First-principles data

crystal  space group  case  functional  remark  formation energy for E$_F$ in the middle of the band gap [eV]
monoclinic Mg$_2$ZnTe$_3$  Cc  Te vacancy defect (Vac$_{Te}$), Wyck. 4a, frac. coords. 0.38 0.08 0.14, most defect-favoring growth limit  r2SCAN+rVV10 with HSE06 band edges  -  2.69
polar orthorhombic hafnium(IV) oxide  Pca2$_1$  interstitial Na (Na$_{i}$), defect formation energy minimized over growth conditions  r2SCAN with HSE06 band edges  further charges may be stable  2.32
monoclinic LuBiO$_3$  C2/c  interstitial O (O$_{i}$), defect formation energy minimized over growth conditions  r2SCAN with HSE06 band edges  -  0.92
monoclinic Ac$_3$Si$_2$S$_8$I  C2/c  S on the I site (S$_{I}$), defect formation energy minimized over growth conditions  r2SCAN+rVV10 with HSE06 band edges  -  0.17
orthorhombic Sc$_2$TeS$_2$  Immm  interstitial Te (Te$_{i}$), defect formation energy minimized over growth conditions  r2SCAN+rVV10 with HSE06 band edges  -  0.45
anti-K2NiF4-type Ca$_4$Bi$_2$O  -  Ca vacancy defect (Vac$_{Ca}$), Wyckoff position 4c at (0, 0.5, 0), growth conditions giving the defect its lowest formation energy  r2SCAN+rVV10 with HSE06 band edges  -  0.31
BaTi5O11  P21/c  Ta on Ti's site, site 4e at 0.48 0.51 0.73, in the growth that favours it most  r2SCAN with HSE06 band edges  further charges may be stable  -1.40
scheelite-type yttrium vanadate  -  interstitial vanadium, defect formation energy minimized over growth conditions  r2SCAN with HSE06 band edges  -  0.11
bridgmanite (magnesium metasilicate)  -  interstitial H (H$_{i}$), defect formation energy minimized over growth conditions  r2SCAN with HSE06 band edges  -  2.47
Ba2Sn  Pnma  Y on Ba's site, site 4c at 0.15 0.25 0.58, in the growth that favours it most  r2SCAN with HSE06 band edges  further charges may be stable  0.05
cubic strontium yttrate  Fd-3m  Sr vacancy defect (Vac$_{Sr}$), defect formation energy minimized over growth conditions  r2SCAN with HSE06 band edges  -  2.28
orthorhombic calcium magnesium silicide  Pnma  N incorporated on the Si sublattice (N$_{Si}$), defect formation energy minimized over growth conditions  r2SCAN with HSE06 band edges  -  1.80
monoclinic Mg$_2$HgTe$_3$  Cc  Al incorporated on the Mg sublattice (Al$_{Mg}$), Wyck. 4a, frac. coords. 0 0.08 0, most defect-favoring growth limit  r2SCAN+rVV10 with HSE06 band edges  -  0.13
matlockite-type strontium chloride fluoride  -  O incorporated on the F sublattice (O$_{F}$), defect formation energy minimized over growth conditions  r2SCAN with HSE06 band edges  -  0.15
NaP15  P-1  C on P's site, site 2i at 0.02 0.44 0.34, in the growth that favours it most  r2SCAN+rVV10 with HSE06 band edges  -  1.86
Rb2Bi2(SeO3)3F2  Cm  Nd on Bi's site, site 2a at 0.12 0 0.52, in the growth that favours it most  r2SCAN with HSE06 band edges  further charges may be stable; Its formation energy is below zero at every Fermi level, so either the crystal takes up this defect in bulk, or a competing phase that would limit it isn't listed  -0.26
orthorhombic SrLuCuS$_3$  Cmcm  Sm incorporated on the Lu sublattice (Sm$_{Lu}$), defect formation energy minimized over growth conditions  r2SCAN with HSE06 band edges  -  0.13
triclinic Ti$_2$O(PO$_4$)$_2$  P-1  S incorporated on the O sublattice (S$_{O}$), most favourable growth environment for this defect, position 2i, (x, y, z) = (0.13, 0.78, 0.98)  r2SCAN with HSE06 band edges  -  0.62
Ba2MgC6O6N6  R-3  S on N's site, in equilibrium with the phases into which the crystal would decompose  r2SCAN with HSE06 band edges  further charges may be stable  3.09
monoclinic yttrium cyanamide  C2/m  Mg incorporated on the Y sublattice (Mg$_{Y}$), μ$_i$ fixed by the host's decomposition phases  r2SCAN with HSE06 band edges  further charges may be stable  2.04
tetragonal Sc$_2$WO$_6$  P4$_2$/mnm  N incorporated on the O sublattice (N$_{O}$), Wyckoff 8j, (x, y, z) = (0.31, 0.31, 0.35), defect E$_f$ minimized over growth conditions  r2SCAN with HSE06 band edges  -  2.43
monoclinic Zn$_4$(P$_2$S$_6$)$_3$  C2/m  N incorporated on the S sublattice (N$_{S}$), most favourable growth environment for this defect, position 4i, (x, y, z) = (0.4, 0, 0.12)  r2SCAN+rVV10 with HSE06 band edges  -  1.40
zinc-blende GaP  F-43m  Ni on Ga's site, in the growth that favours it most  r2SCAN with HSE06 band edges  further charges may be stable  1.20
tetragonal Ca$_2$GeSiN$_4$  I-4  Sb incorporated on the Ge sublattice (Sb$_{Ge}$), μ$_i$ fixed by the host's decomposition phases  r2SCAN with HSE06 band edges  further charges may be stable  3.13